Simulation summary

MgCdO2 [No. 166] / LDA+U / volume of the unit cell (hexagonal axes) 129.9 Å³ / number of atoms in the cell 12
Cd2HgSe2Te [No. 8] / DFT (LDA) / volume of the unit cell 355.7 Å³ / number of formula units Z 2
Bi3AsSe3Te3 [R3m] / optPBE-vdW / volume of the unit cell (hexagonal axes) 948.6 Å³ / number of formula units Z 3
YbSnAs [No. 129] / DFT-r2SCAN / volume of the unit cell (Z = 2) 155.2 Å³
CoSi4O10 [No. 130] / r²SCAN+rVV10 / volume of the unit cell 769.7 Å³ / number of atoms in the cell 60 / volume per atom 12.83 Å³
Cu2CdSnTe4 [I-42m] / DFT-r2SCAN / volume of the unit cell 483.9 Å³ / number of atoms in the cell 16 / volume per atom 30.25 Å³
Ta4Nb3Ni6 [R-3m] / DFT-r2SCAN / volume of the unit cell (hexagonal axes, 39 atoms) 556.1 Å³ / volume per atom 14.26 Å³
Hf2Pb2C [No. 166] / rMS-RPBEl / volume of the unit cell (hexagonal axes) 315.9 Å³ / number of atoms in the cell 15 / volume per atom 21.06 Å³